Computed values

[r2SCAN] VMnSb4 (I422, tetragonal): density = 7.73 g/cm³, energy above competing phases = 143 meV/atom, cohesive energy = 3.04 eV/atom, states at Fermi level = 0.63 per eV per atom
[r2SCAN] Pr4MnFe3Si4 (P-4m2, tetragonal): density = 6.12 g/cm³, energy above competing phases = 59 meV/atom, states at Fermi level = 0.76 per eV per atom
[r2SCAN] HfCrGe (I4/mmm, tetragonal): density = 9.98 g/cm³, energy above competing phases = -62 meV/atom, cohesive energy = 5.10 eV/atom, states at Fermi level = 0.39 per eV per atom
[r²SCAN+rVV10] Y2Rh3B3C2 (P4/nmm, tetragonal): density = 7.17 g/cm³, energy above competing phases = 29 meV/atom, cohesive energy = 6.71 eV/atom, states at Fermi level = 0.34 per eV per atom
[r2SCAN] NaTaWB6 (Pbam, orthorhombic): density = 8.64 g/cm³, energy above competing phases = 93 meV/atom, cohesive energy = 6.34 eV/atom, states at Fermi level = 0.16 per eV per atom
[optB86b-vdW] ThH2Br2 (P-4m2, tetragonal): density = 5.62 g/cm³, energy above competing phases = 185 meV/atom
[r2SCAN] KPtB (Cmce, orthorhombic): density = 6.25 g/cm³, energy above competing phases = 59 meV/atom, cohesive energy = 4.55 eV/atom, states at Fermi level = 0.31 per eV per atom
[r²SCAN+U+rVV10] vanadium dioxyfluoride (VO2F) (Pm, monoclinic): density = 3.72 g/cm³, energy above competing phases = 36 meV/atom
[r²SCAN+U] manganese tellurite (MnTeO3) (Pnma, orthorhombic): density = 5.83 g/cm³
[r²SCAN+rVV10] BAsO3 (R3, rhombohedral): density = 3.33 g/cm³, energy above competing phases = 84 meV/atom, cohesive energy = 5.44 eV/atom
[r2SCAN] MgBe2O3 (Cc): density = 3.02 g/cm³, energy above competing phases = 137 meV/atom, cohesive energy = 5.81 eV/atom
[PBE] Ca2PH (Fd-3m): density = 2.00 g/cm³, energy above competing phases = 164 meV/atom, cohesive energy = 3.19 eV/atom
[r2SCAN] NaBC5 (Pm, monoclinic): density = 2.03 g/cm³, energy above competing phases = 14 meV/atom, cohesive energy = 6.58 eV/atom
[r2SCAN] Rb2BiInF6 (C2/m): density = 4.57 g/cm³, cohesive energy = 3.78 eV/atom
[r2SCAN] Na2TiGeO5 (P4/nmm, tetragonal): density = 3.61 g/cm³, energy above competing phases = -18 meV/atom, cohesive energy = 5.21 eV/atom [observed: density 3.56 g/cm³ (single crystal, X-ray density, X-ray diffraction)]
[r2SCAN] BaZn(CO3)F2 (P63/m, hexagonal): density = 4.99 g/cm³, energy above competing phases = -21 meV/atom, cohesive energy = 5.25 eV/atom